DFT results

Formula & Space group & Functional & Remark & Result \\
\hline
LiMo3Se6 & P-3m1 & GFN1-xTB (tight binding) & doubtful: it relaxed to a cell whose proportions differ from the given one's by over 8% & conventional cell volume (10 atoms) 185.9 Å³; volume per atom 18.59 Å³ \\
TaNbWRu & P4mm, tetragonal & HSE06 & - & cell volume V (4 atoms) 64.67 Å³ \\